Within r²SCAN+rVV10 with HSE06 band edges, a N-for-Se substitution ($\mathrm{N_{Se}}$) in monoclinic HfSe$_3$ [P2$_1$/m, No. 11] (crystallographic site 2e at (0.61, 0.25, 0.83), synthesis conditions most favoring the defect) is found to have a midgap formation energy of 2.73 eV.